{"compound": "tetragonal Sr2PdPt4Si3", "space_group": "#115", "method": "r²SCAN", "real part of the dielectric constant at a wavelength of 633 nm": -4.7, "imaginary permittivity ε″ at 633 nm": 14}
{"compound": "hexagonal hafnium disilicide", "space_group": "#180", "method": "r²SCAN", "real part of the dielectric constant at a wavelength of 633 nm": 8.5, "imaginary permittivity ε″ at 633 nm": 21}
{"compound": "cubic MgWRu2", "space_group": "#225", "method": "r²SCAN", "real part of the dielectric constant at a wavelength of 633 nm": 26, "imaginary permittivity ε″ at 633 nm": 33}
{"compound": "tetragonal Ca2Pt4Ga3Sn", "space_group": "#115", "method": "r²SCAN", "real part of the dielectric constant at a wavelength of 633 nm": -12, "imaginary permittivity ε″ at 633 nm": 18}
{"compound": "hexagonal ErCdGa", "space_group": "#189", "method": "r²SCAN", "real part of the dielectric constant at a wavelength of 633 nm": 4.6, "imaginary permittivity ε″ at 633 nm": 26}
{"compound": "tetragonal VRh6Ir", "space_group": "#123", "method": "r²SCAN", "real part of the dielectric constant at a wavelength of 633 nm": -27, "imaginary permittivity ε″ at 633 nm": 47}
{"compound": "tetragonal CuAg4", "space_group": "#129", "method": "r²SCAN", "real part of the dielectric constant at a wavelength of 633 nm": -16, "imaginary permittivity ε″ at 633 nm": 2.2}
{"compound": "rhombohedral La6RuRh2Ir", "space_group": "#146", "method": "r²SCAN", "real part of the dielectric constant at a wavelength of 633 nm": 3.2, "imaginary permittivity ε″ at 633 nm": 19}
{"compound": "monoclinic HfZr6Rh2", "space_group": "#12", "method": "r²SCAN", "real part of the dielectric constant at a wavelength of 633 nm": -4.2, "imaginary permittivity ε″ at 633 nm": 24}
{"compound": "orthorhombic HoSnGe", "space_group": "#63", "method": "r²SCAN", "real part of the dielectric constant at a wavelength of 633 nm": -2.0, "imaginary permittivity ε″ at 633 nm": 18}
{"compound": "Y2Ni2Sb", "space_group": "P4/mbm", "method": "r²SCAN", "real part of the dielectric constant at a wavelength of 633 nm": -1.5, "imaginary permittivity ε″ at 633 nm": 22}
{"compound": "tetragonal SmTiGe", "space_group": "#139", "method": "r²SCAN", "real part of the dielectric constant at a wavelength of 633 nm": 5.3, "imaginary permittivity ε″ at 633 nm": 18}